## hexagonal Hf4SiC2S [P-6m2]
r2SCAN results
number of 5d electrons per hafnium atom in filled states: 3.0
centroid of the occupied Hf 5d PDOS (EF = 0): -3.71 eV
number of 3p electrons per silicon atom in filled states: 2.8
centroid of the occupied Si 3p PDOS (EF = 0): -2.94 eV
number of 2p electrons per carbon atom in filled states: 3.3
centroid of the occupied C 2p PDOS (EF = 0): -3.82 eV

## orthorhombic C2O2N2Br2 [P212121]
r²SCAN+rVV10 results
number of 4p electrons per bromine atom in filled states: 4.9
occupied Br 4p band center relative to the valence band maximum: -2.61 eV

## monoclinic MnGaBrCl4 [C2/m]
r²SCAN+U+rVV10 results
number of 3d electrons per manganese atom in filled states: 5.2
occupied Mn 3d band center relative to the valence band maximum: -2.98 eV
number of 4s electrons per gallium atom in filled states: 0.9
occupied Ga 4s band center relative to the valence band maximum: -8.69 eV
number of 4p electrons per gallium atom in filled states: 1.5
number of 4p electrons per bromine atom in filled states: 5.5

## Cs3Ac2NpTe6 [C2/m]
r²SCAN+rVV10 results
number of 5p electrons per cesium atom in filled states: 6.0
occupied Cs 5p band center relative to the valence band maximum: -8.81 eV
number of 6d electrons per actinium atom in filled states: 1.8
number of 5f electrons per actinium atom in filled states: 0.4
occupied Ac 5f band center relative to the valence band maximum: -2.58 eV
number of 6d electrons per neptunium atom in filled states: 1.9

## orthorhombic SrFeAl4 [Pmma]
r2SCAN results
number of 3d electrons per iron atom in filled states: 7.0
centroid of the occupied Fe 3d PDOS (EF = 0): -2.07 eV
number of 3p electrons per aluminum atom in filled states: 2.3
centroid of the occupied Al 3p PDOS (EF = 0): -3.03 eV

## monoclinic ScZr3C4 [P2/c]
r2SCAN results
number of 3d electrons per scandium atom in filled states: 1.7
number of 4d electrons per zirconium atom in filled states: 2.7
number of 2p electrons per carbon atom in filled states: 3.3
centroid of the occupied C 2p PDOS (EF = 0): -1.92 eV

## orthorhombic Sc5ZrPd6 [Immm]
r2SCAN results
number of 3d electrons per scandium atom in filled states: 1.7
centroid of the occupied Sc 3d PDOS (EF = 0): -2.46 eV
number of 4d electrons per zirconium atom in filled states: 3.0
centroid of the occupied Zr 4d PDOS (EF = 0): -2.73 eV
number of 4d electrons per palladium atom in filled states: 9.3
centroid of the occupied Pd 4d PDOS (EF = 0): -3.77 eV

## orthorhombic Sr3GaAlSi2 [Imm2]
r2SCAN results
number of 4s electrons per gallium atom in filled states: 1.2
centroid of the occupied Ga 4s PDOS (EF = 0): -6.93 eV
number of 4p electrons per gallium atom in filled states: 2.7
centroid of the occupied Ga 4p PDOS (EF = 0): -2.65 eV
number of 3p electrons per aluminum atom in filled states: 2.5
centroid of the occupied Al 3p PDOS (EF = 0): -2.82 eV